1. zinkosite (ZnSO4): DFT-r2SCAN DOS effective mass md* of the conduction band 0.47 m_e, effective density of states in the conduction band at 300 K 8.2e+18 cm^-3, ΔE to next CB 1.91 eV, effective mass (holes) 2.2 m_e, density of states effective mass of holes 6.2 m_e, 300 K effective density of valence-band states NV 3.8e+20 cm^-3
2. Cu3AuF8 (P-1): DFT-r2SCAN DOS effective mass md* of the conduction band 14 m_e, effective density of states in the conduction band at 300 K 1.3e+21 cm^-3, energy separation to the next conduction band of the same spin 0.04 eV, effective mass (holes) 14 m_e, density of states effective mass of holes 10 m_e, 300 K effective density of valence-band states NV 8.2e+20 cm^-3
3. GaPbRbF6 (P312): DFT-r2SCAN DOS effective mass md* of the conduction band 1.2 m_e, effective density of states in the conduction band at 300 K 3.2e+19 cm^-3, ΔE to next CB 2.28 eV, effective mass (holes) 7.2 m_e, density of states effective mass of holes 14 m_e, 300 K effective density of valence-band states NV 1.2e+21 cm^-3
4. Hg4Na3CsF12 (Im-3): DFT-r2SCAN DOS effective mass md* of the conduction band 0.47 m_e, effective density of states in the conduction band at 300 K 8.1e+18 cm^-3, ΔE to next CB 3.04 eV, effective mass (holes) 1.5 m_e, density of states effective mass of holes 6.1 m_e, 300 K effective density of valence-band states NV 3.8e+20 cm^-3
5. Rb2CeMnO4 (P2/m): r²SCAN+U DOS effective mass md* of the conduction band 17 m_e, effective density of states in the conduction band at 300 K 1.7e+21 cm^-3, energy separation to the next conduction band of the same spin 0.00 eV, effective mass (holes) 4.3 m_e, density of states effective mass of holes 7.1 m_e, 300 K effective density of valence-band states NV 4.8e+20 cm^-3
6. MgTl2GeCl6 (R-3): r²SCAN+rVV10 DOS effective mass md* of the conduction band 1.4 m_e, effective density of states in the conduction band at 300 K 4.1e+19 cm^-3, ΔE to next CB 0.66 eV, effective mass (holes) 3.1 m_e, density of states effective mass of holes 9.4 m_e, 300 K effective density of valence-band states NV 7.3e+20 cm^-3
7. TbZn3As3 (P63/mmc): DFT-r2SCAN DOS effective mass md* of the conduction band 1.8 m_e, effective density of states in the conduction band at 300 K 6.1e+19 cm^-3, ΔE to next CB 0.00 eV, effective mass (holes) 0.38 m_e, density of states effective mass of holes 0.64 m_e, 300 K effective density of valence-band states NV 1.3e+19 cm^-3
8. HfAg2CaF8 (Pmmm): DFT-r2SCAN DOS effective mass md* of the conduction band 0.60 m_e, effective density of states in the conduction band at 300 K 1.2e+19 cm^-3, ΔE to next CB 1.49 eV, effective mass (holes) 14 m_e, density of states effective mass of holes 14 m_e, 300 K effective density of valence-band states NV 1.3e+21 cm^-3
9. Be3Fr2S4 (Ibam): DFT-r2SCAN DOS effective mass md* of the conduction band 0.48 m_e, effective density of states in the conduction band at 300 K 8.4e+18 cm^-3, ΔE to next CB 0.56 eV, effective mass (holes) 2.6 m_e, density of states effective mass of holes 2.9 m_e, 300 K effective density of valence-band states NV 1.2e+20 cm^-3
10. KFe2Al3Si2O12H2 (P1): r²SCAN+U DOS effective mass md* of the conduction band 0.68 m_e, effective density of states in the conduction band at 300 K 1.4e+19 cm^-3, energy separation to the next conduction band of the same spin 0.12 eV, density of states effective mass of holes 27 m_e, 300 K effective density of valence-band states NV 3.4e+21 cm^-3, energy offset ΔE to the next same-spin valence band 0.04 eV
11. InLiRb2As2 (Ibam): r²SCAN+rVV10 DOS effective mass md* of the conduction band 0.16 m_e, effective density of states in the conduction band at 300 K 1.7e+18 cm^-3, ΔE to next CB 0.24 eV, effective mass (holes) 0.79 m_e, density of states effective mass of holes 1.0 m_e, 300 K effective density of valence-band states NV 2.7e+19 cm^-3
12. SnZnRb2Se4 (I-42m): r²SCAN+rVV10 DOS effective mass md* of the conduction band 0.99 m_e, effective density of states in the conduction band at 300 K 2.5e+19 cm^-3, ΔE to next CB 1.54 eV, effective mass (holes) 1.1 m_e, density of states effective mass of holes 2.8 m_e, 300 K effective density of valence-band states NV 1.2e+20 cm^-3
13. AuTeO4 (C2/m): DFT-r2SCAN DOS effective mass md* of the conduction band 2.3 m_e, effective density of states in the conduction band at 300 K 8.7e+19 cm^-3, ΔE to next CB 0.72 eV, effective mass (holes) 2.0 m_e, density of states effective mass of holes 3.9 m_e, 300 K effective density of valence-band states NV 2e+20 cm^-3
14. Bi2Ni4Hf3Sb2 (I-42m): DFT-r2SCAN DOS effective mass md* of the conduction band 1.8 m_e, effective density of states in the conduction band at 300 K 6.3e+19 cm^-3, ΔE to next CB 0.00 eV, effective mass (holes) 0.89 m_e, density of states effective mass of holes 2.1 m_e, 300 K effective density of valence-band states NV 7.4e+19 cm^-3
15. LaNa9Si4S12 (C2): DFT-r2SCAN DOS effective mass md* of the conduction band 4.5 m_e, effective density of states in the conduction band at 300 K 2.4e+20 cm^-3, ΔE to next CB 0.15 eV, effective mass (holes) 4.2 m_e, density of states effective mass of holes 6.4 m_e, 300 K effective density of valence-band states NV 4e+20 cm^-3
16. Ba2CuAs2O8 (C2/m): DFT-r2SCAN DOS effective mass md* of the conduction band 10 m_e, effective density of states in the conduction band at 300 K 8.4e+20 cm^-3, energy separation to the next conduction band of the same spin 1.72 eV, effective mass (holes) 17 m_e, density of states effective mass of holes 11 m_e, 300 K effective density of valence-band states NV 9.1e+20 cm^-3
17. Sn2MgLa6S14 (P3): DFT-r2SCAN DOS effective mass md* of the conduction band 4.8 m_e, effective density of states in the conduction band at 300 K 2.6e+20 cm^-3, ΔE to next CB 0.08 eV, effective mass (holes) 0.85 m_e, density of states effective mass of holes 0.99 m_e, 300 K effective density of valence-band states NV 2.5e+19 cm^-3
18. C7H10N6O8S (P-1): r²SCAN+rVV10 DOS effective mass md* of the conduction band 11 m_e, effective density of states in the conduction band at 300 K 9.6e+20 cm^-3, ΔE to next CB 0.02 eV, effective mass (holes) 41 m_e, density of states effective mass of holes 16 m_e, 300 K effective density of valence-band states NV 1.5e+21 cm^-3
19. Cs2SrV3F12 (C2/m): r²SCAN+U DOS effective mass md* of the conduction band 7.5 m_e, effective density of states in the conduction band at 300 K 5.2e+20 cm^-3, energy separation to the next conduction band of the same spin 0.00 eV, absolute energy difference between the majority- and minority-spin conduction band edges 1.80 eV, effective mass (holes) 8.6 m_e, density of states effective mass of holes 7.1 m_e
20. NpBa2O3N (Immm): DFT-r2SCAN DOS effective mass md* of the conduction band 7.5 m_e, effective density of states in the conduction band at 300 K 5.1e+20 cm^-3, energy separation to the next conduction band of the same spin 0.01 eV, effective mass (holes) 3.6 m_e, density of states effective mass of holes 5.0 m_e, 300 K effective density of valence-band states NV 2.8e+20 cm^-3
21. TaTmEu2O6 (C2/m): DFT-r2SCAN DOS effective mass md* of the conduction band 0.39 m_e, effective density of states in the conduction band at 300 K 6.1e+18 cm^-3, energy separation to the next conduction band of the same spin 0.29 eV, absolute energy difference between the majority- and minority-spin conduction band edges 0.23 eV, density of states effective mass of holes 38 m_e, 300 K effective density of valence-band states NV 5.8e+21 cm^-3
22. half-Heusler PtTmSb: DFT-r2SCAN DOS effective mass md* of the conduction band 0.045 m_e, effective density of states in the conduction band at 300 K 2.4e+17 cm^-3, ΔE to next CB 1.29 eV, effective mass (holes) 0.22 m_e, density of states effective mass of holes 0.75 m_e, 300 K effective density of valence-band states NV 1.6e+19 cm^-3
23. MoNiF6 (R-3): r²SCAN+U DOS effective mass md* of the conduction band 18 m_e, effective density of states in the conduction band at 300 K 1.9e+21 cm^-3, energy separation to the next conduction band of the same spin 1.74 eV, absolute energy difference between the majority- and minority-spin conduction band edges 1.14 eV, effective mass (holes) 15 m_e, density of states effective mass of holes 16 m_e
24. ordered Hg0.5Zn0.5Te (Pna2_1): r²SCAN+rVV10 DOS effective mass md* of the conduction band 0.058 m_e, effective density of states in the conduction band at 300 K 3.5e+17 cm^-3, ΔE to next CB 0.54 eV, effective mass (holes) 0.70 m_e, density of states effective mass of holes 1.1 m_e, 300 K effective density of valence-band states NV 2.8e+19 cm^-3
25. IrBa3O6 (C2/m): DFT-r2SCAN DOS effective mass md* of the conduction band 2.1 m_e, effective density of states in the conduction band at 300 K 7.7e+19 cm^-3, energy separation to the next conduction band of the same spin 0.25 eV, effective mass (holes) 4.2 m_e, density of states effective mass of holes 6.0 m_e, 300 K effective density of valence-band states NV 3.6e+20 cm^-3
26. V2YbRb3O8 (P-3m1): DFT-r2SCAN DOS effective mass md* of the conduction band 11 m_e, effective density of states in the conduction band at 300 K 8.7e+20 cm^-3, energy separation to the next conduction band of the same spin 2.50 eV, absolute energy difference between the majority- and minority-spin conduction band edges 2.50 eV, effective mass (holes) 14 m_e, density of states effective mass of holes 13 m_e
27. Na2CdSnBr6 (R3): r²SCAN+rVV10 DOS effective mass md* of the conduction band 1.6 m_e, effective density of states in the conduction band at 300 K 5.2e+19 cm^-3, ΔE to next CB 1.26 eV, effective mass (holes) 1.9 m_e, density of states effective mass of holes 4.5 m_e, 300 K effective density of valence-band states NV 2.4e+20 cm^-3
28. GaTlBr4 (P2_1/c): r²SCAN+rVV10 DOS effective mass md* of the conduction band 2.1 m_e, effective density of states in the conduction band at 300 K 7.7e+19 cm^-3, ΔE to next CB 0.03 eV, effective mass (holes) 3.9 m_e, density of states effective mass of holes 3.7 m_e, 300 K effective density of valence-band states NV 1.8e+20 cm^-3
29. tetragonal MoSrO4: DFT-r2SCAN DOS effective mass md* of the conduction band 3.0 m_e, effective density of states in the conduction band at 300 K 1.3e+20 cm^-3, ΔE to next CB 0.10 eV, effective mass (holes) 3.6 m_e, density of states effective mass of holes 6.6 m_e, 300 K effective density of valence-band states NV 4.2e+20 cm^-3
30. MgB2C2 (Pnnm): DFT-r2SCAN DOS effective mass md* of the conduction band 1.6 m_e, effective density of states in the conduction band at 300 K 5.2e+19 cm^-3, ΔE to next CB 0.15 eV, effective mass (holes) 0.88 m_e, density of states effective mass of holes 0.96 m_e, 300 K effective density of valence-band states NV 2.4e+19 cm^-3
31. TiTl2S4 (Pbca): r²SCAN+rVV10 DOS effective mass md* of the conduction band 4.7 m_e, effective density of states in the conduction band at 300 K 2.5e+20 cm^-3, ΔE to next CB 0.00 eV, effective mass (holes) 1.2 m_e, density of states effective mass of holes 4.1 m_e, 300 K effective density of valence-band states NV 2.1e+20 cm^-3
32. Sr2Pt3O8 (C2/m): DFT-r2SCAN DOS effective mass md* of the conduction band 4.1 m_e, effective density of states in the conduction band at 300 K 2.1e+20 cm^-3, ΔE to next CB 0.34 eV, effective mass (holes) 3.5 m_e, density of states effective mass of holes 5.0 m_e, 300 K effective density of valence-band states NV 2.8e+20 cm^-3